Computed values

With PBEsol, we obtain for BaAgGa3 (I4mm) a cell volume V (Z = 2) of 222.4 Å³.
With PBE, we obtain for Mg2Pb (Fm-3m) a volume of the conventional unit cell (12 atoms) of 332.1 Å³.
With SevenNet-0 (machine-learned potential), we obtain for Cu3Ti-type Cu3Sn a volume of the unit cell of 115.7 Å³ and a number of formula units Z of 2.
With r2SCAN, we obtain for WRe3C2 (Pmn21) a cell volume of 140.8 Å³ and a number of formula units Z of 2.
Calculations on GaNbGe2 (P6_3mc) with r2SCAN yield a unit cell volume (8 atoms) of 153.8 Å³ and a volume per atom of 19.22 Å³.
Calculations on PdSi (P4/nmm) with HSE06 yield a unit-cell volume of 56.26 Å³, a number of atoms in the cell of 4 and a volume per atom of 14.07 Å³.
Calculations on In5P3As2 (R3m) with PW91 yield a unit cell volume (hexagonal axes, 30 atoms) of 843.9 Å³.
Calculations on NaMg14GaS16 (I4/mmm) with HSE06 yield a unit cell volume of 1129 Å³, a number of formula units Z of 2 and a volume per atom of 17.64 Å³.
With PBEsol, we obtain for beta-MgPd3 (Pm-3m) a conventional cell volume of 59.60 Å³ and a number of atoms in the cell of 4.
Calculations on half-Heusler ZrPtSn with r2SCAN+rVV10 yield a unit-cell volume (12 atoms) of 256.9 Å³.
Calculations on Ag (R-3m) with GFN1-xTB (tight binding) yield a cell volume V (hexagonal axes) of 170.3 Å³ and a number of atoms in the cell of 9.
With r2SCAN, we obtain for Cs2KAgF6 (Fm-3m) a unit cell volume of 781.5 Å³ and a number of formula units Z of 4.
Calculations on Sc4PdAu2Ga (R-3m) with MACE-MPA-0 (machine-learned potential) yield a volume of the unit cell (hexagonal axes) of 462.5 Å³, a number of formula units Z of 3 and a volume per atom of 19.27 Å³.
With PBEsol, we obtain for MgHg2Zn2Se5 (Imm2) a unit cell volume (20 atoms) of 511.6 Å³.
Calculations on Ti2CSb (P63/mmc) with MACE-MPA-0 (machine-learned potential) yield a cell volume V of 119.9 Å³, a number of formula units Z of 2 and a volume per atom of 14.99 Å³.
With PBEsol, we obtain for RbYCdAs2 (Cmc21) a cell volume (Z = 4) of 533.7 Å³.